First-principles data

r2SCAN+U predicts that TlMnCl3 [Pnma] has a cell volume V (20 atoms) of 510.0 Å³. HSE06 predicts that Ag4Sr2Ba [Immm] has a unit-cell volume of 449.5 Å³ and a number of atoms in the cell of 14. PET-OMat-S+D3(BJ) (machine-learned potential) gives Zn5HgMg2Te8 [P3m1] a unit cell volume of 482.9 Å³ and a number of atoms in the cell of 16. r2SCAN+D4 gives ZnCd2Te3 [C2] a unit cell volume (24 atoms) of 779.0 Å³ and a volume per atom of 32.46 Å³. HSE06 predicts that Ga2Li2GeS6 [Fdd2] has a unit cell volume (Z = 8) of 1933 Å³. r2SCAN gives Rh5V4 [I4/mmm] a unit cell volume (Z = 2) of 245.3 Å³. r2SCAN predicts that CeSi [I41/amd] has a cell volume (16 atoms) of 389.8 Å³ and a volume per atom of 24.36 Å³. PBE+D4 predicts that AlGa2SbAs2 [Imm2] has a cell volume of 299.0 Å³ and a number of atoms in the cell of 12.